crystal  functional  remark  Ec − EF at the interface [eV]  EF − Ev at the interface [eV]
Au (111) [Fm-3m] deposited on YTaO4 (010) [P2/c]  r2SCAN+rVV10 with HSE06 band edges  this method failed a lab check: a barrier's change between two metals on one substrate  1.80  3.84